DFT results

Y₂ScGa₉ (P4/mmm) was studied in r²SCAN, where its energy above the convex hull equals 39 meV atom⁻¹, its cohesive energy per atom equals 3.68 eV atom⁻¹, its electronic density of states at the Fermi level N(EF) equals 0.42 per eV per atom, its bare Sommerfeld coefficient equals 11.8 mJ/(mol K²) and its D_calc equals 6.38 g/cm^3.
Within r2SCAN+rVV10, CuCd₂InSe₄ (Cm) is found to have an energy above the convex hull of 28 meV atom⁻¹, a cohesive energy per atom of 3.13 eV atom⁻¹, an electronic density of states at the Fermi level N(EF) of 0.005 per eV per atom, a bare Sommerfeld coefficient of 0.096 mJ/(mol K²) and a D_calc of 5.69 g/cm^3.
ScTaRu (Cmcm) was studied in r²SCAN, where its energy above the convex hull equals 50 meV atom⁻¹, its cohesive energy per atom equals 6.52 eV atom⁻¹, its electronic density of states at the Fermi level N(EF) equals 0.81 per eV per atom, its bare Sommerfeld coefficient equals 5.76 mJ/(mol K²), its D_calc equals 10.47 g/cm^3 and its SOC-corrected formation energy equals -0.426 eV atom⁻¹.
ScTi₅Fe₆ (Immm) was studied in r²SCAN, where its energy above the convex hull equals 55 meV atom⁻¹, its cohesive energy per atom equals 4.78 eV atom⁻¹, its electronic density of states at the Fermi level N(EF) equals 0.21 per eV per atom, its bare Sommerfeld coefficient equals 5.8 mJ/(mol K²) and its D_calc equals 6.59 g/cm^3.
Within r²SCAN, Ta₂Nb₄W (P1̄) is found to have an energy above the convex hull of 23 meV atom⁻¹, a cohesive energy per atom of 7.10 eV atom⁻¹, an electronic density of states at the Fermi level N(EF) of 1.14 per eV per atom, a bare Sommerfeld coefficient of 18.76 mJ/(mol K²), a D_calc of 12.33 g/cm^3 and a SOC-corrected formation energy of -0.009 eV atom⁻¹.
Within r²SCAN, FeIr (Cm) is found to have an energy above the convex hull of 109 meV atom⁻¹, a cohesive energy per atom of 5.99 eV atom⁻¹, an electronic density of states at the Fermi level N(EF) of 0.72 per eV per atom, a bare Sommerfeld coefficient of 3.40 mJ/(mol K²), a D_calc of 15.52 g/cm^3 and a SOC-corrected formation energy of -0.091 eV atom⁻¹.
Ca₂Mg (I4/mmm) was studied in r²SCAN, where its energy above the convex hull equals 17 meV atom⁻¹, its cohesive energy per atom equals 2.01 eV atom⁻¹, its electronic density of states at the Fermi level N(EF) equals 0.94 per eV per atom, its bare Sommerfeld coefficient equals 6.63 mJ/(mol K²) and its D_calc equals 1.63 g/cm^3.
Within r²SCAN, Mo₃S₃I (R3̄) is found to have an energy above the convex hull of 14 meV atom⁻¹, a cohesive energy per atom of 4.59 eV atom⁻¹, an electronic density of states at the Fermi level N(EF) of 0.58 per eV per atom, a bare Sommerfeld coefficient of 9.59 mJ/(mol K²), a D_calc of 5.80 g/cm^3 and a SOC-corrected formation energy of -0.728 eV atom⁻¹.
Within r²SCAN, Zr₂Nb₂Rh (I4/mmm) is found to have an energy above the convex hull of 0.0 meV atom⁻¹, a cohesive energy per atom of 6.30 eV atom⁻¹, an electronic density of states at the Fermi level N(EF) of 0.97 per eV per atom, a bare Sommerfeld coefficient of 11.45 mJ/(mol K²) and a D_calc of 8.38 g/cm^3.
Within r²SCAN, Bi2Cu4S5 (R-3m) is found to have an energy above the convex hull of 118 meV atom⁻¹, a cohesive energy per atom of 3.38 eV atom⁻¹, an electronic density of states at the Fermi level N(EF) of 0.37 per eV per atom, a bare Sommerfeld coefficient of 9.7 mJ/(mol K²), a D_calc of 6.53 g/cm^3 and a SOC-corrected formation energy of -0.195 eV atom⁻¹.
Ti₄CuSnC₂ (P6̄m2) was studied in r²SCAN, where its energy above the convex hull equals 90 meV atom⁻¹, its cohesive energy per atom equals 5.76 eV atom⁻¹, its electronic density of states at the Fermi level N(EF) equals 0.57 per eV per atom, its bare Sommerfeld coefficient equals 10.80 mJ/(mol K²), its D_calc equals 5.94 g/cm^3 and its SOC-corrected formation energy equals -0.622 eV atom⁻¹.
Within r2SCAN+rVV10, SrRhSn (P4/nmm) is found to have an energy above the convex hull of 17 meV atom⁻¹, a cohesive energy per atom of 4.43 eV atom⁻¹, an electronic density of states at the Fermi level N(EF) of 0.66 per eV per atom, a bare Sommerfeld coefficient of 4.65 mJ/(mol K²), a D_calc of 6.74 g/cm^3 and a SOC-corrected formation energy of -0.681 eV atom⁻¹.
Within r²SCAN, VFeB3 (Cmcm) is found to have an energy above the convex hull of 0.0 meV atom⁻¹, a cohesive energy per atom of 6.16 eV atom⁻¹, an electronic density of states at the Fermi level N(EF) of 0.36 per eV per atom, a bare Sommerfeld coefficient of 4.30 mJ/(mol K²) and a D_calc of 5.90 g/cm^3.
Rh₂CrSi (I4/mmm) was studied in r²SCAN, where its energy above the convex hull equals 0.0 meV atom⁻¹, its cohesive energy per atom equals 5.34 eV atom⁻¹, its electronic density of states at the Fermi level N(EF) equals 0.38 per eV per atom, its bare Sommerfeld coefficient equals 3.64 mJ/(mol K²) and its D_calc equals 9.10 g/cm^3.
Within r²SCAN, Y₂Sn₃ (P1̄) is found to have an energy above the convex hull of 34 meV atom⁻¹, a cohesive energy per atom of 4.30 eV atom⁻¹, an electronic density of states at the Fermi level N(EF) of 0.47 per eV per atom, a bare Sommerfeld coefficient of 5.55 mJ/(mol K²), a D_calc of 6.68 g/cm^3 and a SOC-corrected formation energy of -0.692 eV atom⁻¹.
Within r²SCAN, Zr₃RhO (Cmcm) is found to have an energy above the convex hull of 0.0 meV atom⁻¹, a cohesive energy per atom of 6.62 eV atom⁻¹, an electronic density of states at the Fermi level N(EF) of 0.46 per eV per atom, a bare Sommerfeld coefficient of 5.45 mJ/(mol K²) and a D_calc of 7.76 g/cm^3.
Within r²SCAN, Y2Rh5Sb3 (Cmc21) is found to have an energy above the convex hull of 82 meV atom⁻¹, a cohesive energy per atom of 5.05 eV atom⁻¹, an electronic density of states at the Fermi level N(EF) of 0.62 per eV per atom, a bare Sommerfeld coefficient of 14.5 mJ/(mol K²), a D_calc of 9.17 g/cm^3 and a SOC-corrected formation energy of -0.732 eV atom⁻¹.
Pt₇Ga₂Sn (I4/mmm) was studied in r²SCAN, where its energy above the convex hull equals 42 meV atom⁻¹, its cohesive energy per atom equals 5.33 eV atom⁻¹, its electronic density of states at the Fermi level N(EF) equals 0.27 per eV per atom, its bare Sommerfeld coefficient equals 6.3 mJ/(mol K²), its D_calc equals 16.47 g/cm^3 and its SOC-corrected formation energy equals -0.418 eV atom⁻¹.
LaY₂Ni₂B₂N₃ (I4/mmm) was studied in r²SCAN, where its energy above the convex hull equals 64 meV atom⁻¹, its cohesive energy per atom equals 6.06 eV atom⁻¹, its electronic density of states at the Fermi level N(EF) equals 0.30 per eV per atom, its bare Sommerfeld coefficient equals 7.0 mJ/(mol K²) and its D_calc equals 6.43 g/cm^3.
Within r²SCAN, Sc₃Zr (P2₁/m) is found to have an energy above the convex hull of 9 meV atom⁻¹, a cohesive energy per atom of 4.44 eV atom⁻¹, an electronic density of states at the Fermi level N(EF) of 0.81 per eV per atom, a bare Sommerfeld coefficient of 7.60 mJ/(mol K²) and a D_calc of 3.83 g/cm^3.
TmCu₂Ge₂ (I4/mmm) was studied in r²SCAN, where its energy above the convex hull equals 0.0 meV atom⁻¹, its electronic density of states at the Fermi level N(EF) equals 0.19 per eV per atom, its bare Sommerfeld coefficient equals 2.30 mJ/(mol K²) and its D_calc equals 9.00 g/cm^3.
Nb₄GeC₃ (P6₃/mmc) was studied in r²SCAN, where its energy above the convex hull equals 17 meV atom⁻¹, its cohesive energy per atom equals 7.17 eV atom⁻¹, its electronic density of states at the Fermi level N(EF) equals 0.40 per eV per atom, its bare Sommerfeld coefficient equals 7.60 mJ/(mol K²) and its D_calc equals 7.78 g/cm^3.
Within r²SCAN, Fe3Ni6Rh (P21/m) is found to have an energy above the convex hull of 78 meV atom⁻¹, a cohesive energy per atom of 4.81 eV atom⁻¹, an electronic density of states at the Fermi level N(EF) of 0.68 per eV per atom, a bare Sommerfeld coefficient of 16.0 mJ/(mol K²) and a D_calc of 9.11 g/cm^3.
V₆FeSi (Pm3̄) was studied in r²SCAN, where its energy above the convex hull equals 17 meV atom⁻¹, its cohesive energy per atom equals 4.95 eV atom⁻¹, its electronic density of states at the Fermi level N(EF) equals 0.87 per eV per atom, its bare Sommerfeld coefficient equals 16.32 mJ/(mol K²) and its D_calc equals 6.42 g/cm^3.
Within r²SCAN, Ca₃Cu₄Si₂ (C2/m) is found to have an energy above the convex hull of 50 meV atom⁻¹, a cohesive energy per atom of 3.76 eV atom⁻¹, an electronic density of states at the Fermi level N(EF) of 0.34 per eV per atom, a bare Sommerfeld coefficient of 7.20 mJ/(mol K²) and a D_calc of 4.08 g/cm^3.
Within r²SCAN, Cs₂Cd₂F₇ (C2/m) is found to have an energy above the convex hull of 69 meV atom⁻¹, a cohesive energy per atom of 3.30 eV atom⁻¹, an electronic density of states at the Fermi level N(EF) of 0.27 per eV per atom, a bare Sommerfeld coefficient of 6.9 mJ/(mol K²) and a D_calc of 4.74 g/cm^3.
Within r²SCAN, Ni3Pd3S8 (R-3m) is found to have an energy above the convex hull of 69 meV atom⁻¹, a cohesive energy per atom of 3.95 eV atom⁻¹, an electronic density of states at the Fermi level N(EF) of 0.43 per eV per atom, a bare Sommerfeld coefficient of 14.1 mJ/(mol K²) and a D_calc of 5.40 g/cm^3.
Within r²SCAN, Sc₆Ga₂O (Fm3̄m) is found to have an energy above the convex hull of 47 meV atom⁻¹, a cohesive energy per atom of 4.68 eV atom⁻¹, an electronic density of states at the Fermi level N(EF) of 0.73 per eV per atom, a bare Sommerfeld coefficient of 15.48 mJ/(mol K²) and a D_calc of 4.21 g/cm^3.
Within r²SCAN, CoPd₂Al₈ (C2/m) is found to have an energy above the convex hull of 68 meV atom⁻¹, a cohesive energy per atom of 4.23 eV atom⁻¹, an electronic density of states at the Fermi level N(EF) of 0.26 per eV per atom, a bare Sommerfeld coefficient of 6.8 mJ/(mol K²) and a D_calc of 4.84 g/cm^3.
Within r2SCAN+U, quadruple perovskite HoCu₃Mn₄O₁₂ is found to have an energy above the convex hull of 12 meV atom⁻¹, an electronic density of states at the Fermi level N(EF) of 0.17 per eV per atom, a bare Sommerfeld coefficient of 8.0 mJ/(mol K²), a D_calc of 6.69 g/cm^3 and a total magnetic moment without the 4f contribution of 10.00 μB per formula unit.
Within r²SCAN, CaY₅ (P4/mmm) is found to have an energy above the convex hull of 58 meV atom⁻¹, a cohesive energy per atom of 3.72 eV atom⁻¹, an electronic density of states at the Fermi level N(EF) of 0.51 per eV per atom, a bare Sommerfeld coefficient of 7.14 mJ/(mol K²) and a D_calc of 3.84 g/cm^3.
YScMg₂Pd₄ (R3̄m) was studied in r²SCAN, where its energy above the convex hull equals 20 meV atom⁻¹, its cohesive energy per atom equals 4.30 eV atom⁻¹, its electronic density of states at the Fermi level N(EF) equals 0.51 per eV per atom, its bare Sommerfeld coefficient equals 9.60 mJ/(mol K²) and its D_calc equals 7.04 g/cm^3.